First-principles data

Q: What does DFT-LDA give for face-centered cubic Cu?
A: The cell volume is 43.55 Å³ and the number of atoms in the cell is 4.

Task: estimate the DFT-LDA result for IrRhNi2Al4 intermetallic (R-3m, no. 166).
Answer: cell volume (hexagonal axes) 295.5 Å³ and number of formula units Z 3

Q: What does r²SCAN give for the copper tantalum telluride Cu3TaTe4 (P-43m, no. 215)?
A: The cell volume is 211.8 Å³, the number of formula units Z is 1 and the volume per atom is 26.48 Å³.

Q: What does GGA-PBE give for NaGaOS (P3m1)?
A: The cell volume is 72.02 Å³ and the number of formula units Z is 1.

Task: estimate the PET-MAD-S 1.6 (machine-learned potential) result for Sn2GeSi4C3 (Cm, no. 8).
Answer: cell volume (Z = 2) 310.0 Å³ and volume per atom 15.50 Å³

Task: estimate the GGA-PBEsol result for the aluminum indium gallium antimonide Al2InGa3Sb6 (P31m, no. 157).
Answer: cell volume (12 atoms) 356.2 Å³ and volume per atom 29.69 Å³

Q: What does HSE06+D3 give for Ga4SeS3 (Pm, no. 6)?
A: The cell volume is 183.4 Å³ and the number of formula units Z is 1.

Q: What does r²SCAN give for the strontium antimonide Sr2Sb3 (I4/mmm, no. 139)?
A: The cell volume is 338.8 Å³ and the number of atoms in the cell is 10.

Q: What does DFT-LDA give for KTaO3 (Pnma)?
A: The cell volume (20 atoms) is 287.5 Å³.

Q: What does HSEsol give for Pb2YSbO6 (R3, no. 146)?
A: The cell volume (hexagonal axes, Z = 3) is 425.7 Å³.

Task: estimate the r²SCAN result for the cerium plutonium nitride CePuN2 (R-3m, no. 166).
Answer: cell volume (hexagonal axes, Z = 3) 188.5 Å³ and volume per atom 15.71 Å³

Task: estimate the GGA-PBEsol result for Sn7STe6 (R-3m).
Answer: cell volume (hexagonal axes, 42 atoms) 1255 Å³ and volume per atom 29.88 Å³